First-principles data

Sm3MnAlS7 (P6_3); r²SCAN; bulk modulus: 64 GPa